Simulation summary

Q: What does LDA give for Mg$_{2}$PdH$_{4}$ (No. 139)?
A: The unit-cell volume (Z = 2) is 121.8 Å³ and the volume per atom is 8.701 Å³.